Simulation summary

## hexagonal La₂SSe₂ (space group No. 187)
MACE-MPA-0 (machine-learned potential) results
cell volume V (5 atoms): 174.3 Å³

## Pd2CuIn (space group I4/mmm)
HSE12 results
cell volume V (Z = 2): 122.7 Å³

## rhombohedral Ti₂Nb₂Ru (space group No. 166)
DFT-r2SCAN results
cell volume V (hexagonal axes, Z = 3): 246.4 Å³
volume per atom: 16.43 Å³

## rock-salt CsF (space group Fm-3m)
DFT (LDA) results
cell volume V: 197.8 Å³
number of formula units Z: 4

## hexagonal zirconium(III) nitride (ZrN) (space group No. 194)
DFT-PBE results
cell volume V: 48.46 Å³
number of formula units Z: 2

## B20 manganese silicide
MACE-MPA-0 (machine-learned potential) results
cell volume V (Z = 4): 94.12 Å³

## Mg3Ag2P2S (space group P4/mmm)
SevenNet-l3i5 (machine-learned potential) results
cell volume V (Z = 1): 143.5 Å³
volume per atom: 17.94 Å³

## orthorhombic Cs₄SrMnSe₄ (space group No. 23)
DFT-PBE results
cell volume V (Z = 2): 832.4 Å³